Calculated properties

tetragonal lithium manganese bromide LiMnBr₄ (I4̄, No. 82); r²SCAN+U; density 3.36 g/cm³; energy above competing phases 129 meV/atom